Calculations on the Au-Zn compound Au5Zn3 in P4/mmm with DFT-r2SCAN yield a Fermi-level density of states of 0.23 per eV per atom.